ZrGeSeS3 in Cmc21 (at 600 kelvin) was studied in r2SCAN+rVV10, where its ω at 50% κph accumulation (100 nm grains) equals 68 cm-1 and its ω at 90% κph accumulation (100 nm grains) equals 150 cm-1.